Computed values

| Formula | Space group | Method | RMS Fermi speed [×10⁶ m/s] | Logarithmic moment ω_ln of the Eliashberg function [meV] | Coupling-weighted RMS phonon energy [meV] | Eliashberg function moment 2∫ω α²F(ω) dω [meV²] | Median phonon energy weighted by α²F(ω)/ω [meV] | ħω_max [meV] |
|---|---|---|---|---|---|---|---|---|
| Ta2N | P-31m | r2SCAN | 0.53 | 16 | 24 | 240 | 15 | 78 |
| Ta5Al3C | P63/mcm | r2SCAN | 0.41 | 16 | 25 | 230 | 14 | 90 |